At the r2SCAN+rVV10 level, rhombohedral ordered CdTe0.25Se0.75 [R3m, #160] shows a percent change of axes for 1 percent of volume (a) of 0.34 and a percent change of axes for 1 percent of volume (c) of 0.32.
At the r2SCAN level, Zr3GaC2 [P63/mmc] shows a percent change of axes for 1 percent of volume (a) of 0.30 and a percent change of axes for 1 percent of volume (c) of 0.40.
At the r2SCAN+rVV10 level, SnTe [Pnma] shows a percent change of axes for 1 percent of volume (a) of 0.33, a percent change of axes for 1 percent of volume (b) of 0.09 and a percent change of axes for 1 percent of volume (c) of 0.58.
At the r2SCAN level, Er3BeCrS7 [P63] shows a percent change of axes for 1 percent of volume (a) of 0.40 and a percent change of axes for 1 percent of volume (c) of 0.20.
At the r2SCAN level, hexagonal SmMgIn [P-62m, #189] shows a percent change of axes for 1 percent of volume (a) of 0.35 and a percent change of axes for 1 percent of volume (c) of 0.29.
At the r2SCAN+U level, delafossite AgFeO2 [R-3m, #166] shows a percent change of axes for 1 percent of volume (a) of 0.42 and a percent change of axes for 1 percent of volume (c) of 0.16.
At the r2SCAN+rVV10 level, chalcopyrite CdSnP2 [I-42d] shows a percent change of axes for 1 percent of volume (a) of 0.33 and a percent change of axes for 1 percent of volume (c) of 0.33.
At the r2SCAN+rVV10 level, monoclinic Se2O5 [P21/c, #14] shows a percent change of axes for 1 percent of volume (a) of 0.53, a percent change of axes for 1 percent of volume (b) of 0.20 and a percent change of axes for 1 percent of volume (c) of 0.27.